At the r²SCAN level, RuZrSr2O6 [Fm-3m] shows a shear modulus of 86.4 GPa, a Young's modulus of 224 GPa, a Poisson ratio of 0.29, a density of 5.88 g/cm³, a hydrostatic bulk modulus of 180 GPa and a universal anisotropy index of 0.59.
At the r²SCAN level, PtNb [P4/mmm] shows a shear modulus of 124 GPa, a Young's modulus of 318 GPa, a Poisson ratio of 0.29, a density of 14.8 g/cm³, a hydrostatic bulk modulus of 248 GPa and a universal anisotropy index of 1.0.
At the r2SCAN+rVV10 level, ThPtTe [P4/nmm] shows a shear modulus of 24 GPa and a Young's modulus of 67 GPa.
According to r2SCAN+U, BiCoVO5 [P-1] has a shear modulus of 32.9 GPa, a Young's modulus of 83.6 GPa, a Poisson ratio of 0.27, a density of 6.07 g/cm³, a hydrostatic bulk modulus of 58.4 GPa and a universal anisotropy index of 1.9.
According to GGA-PBEsol, V2BeO6 [I41/acd] has a shear modulus of 16 GPa and a Young's modulus of 45 GPa.
According to r2SCAN+rVV10, C3H10Mn2N2Se2 [Cmc21] has a shear modulus of 8.8 GPa, a Young's modulus of 23.6 GPa, a Poisson ratio of 0.35, a density of 2.60 g/cm³, a hydrostatic bulk modulus of 23.9 GPa and a universal anisotropy index of 1.3.
At the r²SCAN level, CaIrSiN [P4/nmm] shows a shear modulus of 69.6 GPa, a Young's modulus of 179 GPa, a Poisson ratio of 0.29, a density of 7.18 g/cm³, a hydrostatic bulk modulus of 140 GPa and a universal anisotropy index of 0.39.
According to r²SCAN, TlB3O5 [C2/c] has a shear modulus of 45.0 GPa, a Young's modulus of 111 GPa, a Poisson ratio of 0.23, a density of 5.37 g/cm³, a hydrostatic bulk modulus of 51.7 GPa and a universal anisotropy index of 5.6.
According to r²SCAN, Mn3YO5 [P63/mmc] has a shear modulus of 46 GPa and a Young's modulus of 125 GPa.
At the r²SCAN level, La5Sn2Bi [I4/mcm] shows a shear modulus of 25.1 GPa, a Young's modulus of 63.0 GPa, a Poisson ratio of 0.26, a density of 6.92 g/cm³, a hydrostatic bulk modulus of 42.8 GPa and a universal anisotropy index of 0.24.
At the GGA-PBEsol level, Mo3O7F2 [Amm2] shows a shear modulus of 89 GPa and a Young's modulus of 231 GPa.
At the r²SCAN level, Co4VTi3 [P4/mmm] shows a shear modulus of 91.6 GPa, a Young's modulus of 233 GPa, a Poisson ratio of 0.27, a density of 6.87 g/cm³, a hydrostatic bulk modulus of 172 GPa and a universal anisotropy index of 0.01.
At the r²SCAN level, CdK6O4 [P63mc] shows a shear modulus of 17.3 GPa, a Young's modulus of 45.1 GPa, a Poisson ratio of 0.31, a density of 3.18 g/cm³, a hydrostatic bulk modulus of 38.8 GPa and a universal anisotropy index of 0.04.
At the r²SCAN level, PbPd2O4 [I41/a] shows a shear modulus of 52 GPa and a Young's modulus of 138 GPa.
According to r²SCAN, Si2BAs [I-42d] has a shear modulus of 95.5 GPa, a Young's modulus of 224 GPa, a Poisson ratio of 0.17, a density of 3.63 g/cm³, a hydrostatic bulk modulus of 113 GPa and a universal anisotropy index of 0.24.
At the r2SCAN+U level, MnInMoO4 [Imma] shows a shear modulus of 41 GPa and a Young's modulus of 115 GPa.
According to r2SCAN+U+rVV10, FeBa2O3Br [P4/nmm] has a shear modulus of 35.2 GPa, a Young's modulus of 88.0 GPa, a Poisson ratio of 0.25, a density of 5.85 g/cm³, a hydrostatic bulk modulus of 51.4 GPa and a universal anisotropy index of 1.6.
At the r²SCAN level, Mg8ScY2 [C2/m] shows a shear modulus of 20.3 GPa, a Young's modulus of 52.6 GPa, a Poisson ratio of 0.29, a density of 2.57 g/cm³, a hydrostatic bulk modulus of 42.3 GPa and a universal anisotropy index of 8.4.
According to r²SCAN, Sn4Ti3Zr2 [P21/c] has a shear modulus of 62.5 GPa, a Young's modulus of 158 GPa, a Poisson ratio of 0.27, a density of 7.16 g/cm³, a hydrostatic bulk modulus of 113 GPa and a universal anisotropy index of 0.14.
At the r²SCAN level, wurtzite TlAs shows a shear modulus of 21 GPa and a Young's modulus of 55 GPa.
According to r²SCAN, Ni3Ca4C5 [C2/m] has a shear modulus of 35 GPa and a Young's modulus of 94 GPa.
At the r²SCAN level, Ti10Sn6Si [P-31m] shows a shear modulus of 67.5 GPa, a Young's modulus of 170 GPa, a Poisson ratio of 0.26, a density of 6.44 g/cm³, a hydrostatic bulk modulus of 117 GPa and a universal anisotropy index of 0.52.
According to r2SCAN+rVV10, tetragonal terbium pyrogermanate has a shear modulus of 59 GPa and a Young's modulus of 157 GPa.
According to r2SCAN+rVV10, C8H10Cd2N4O10S [P-1] has a shear modulus of 9.6 GPa, a Young's modulus of 25.2 GPa, a Poisson ratio of 0.31, a density of 2.62 g/cm³, a hydrostatic bulk modulus of 16.9 GPa and a universal anisotropy index of 7.0.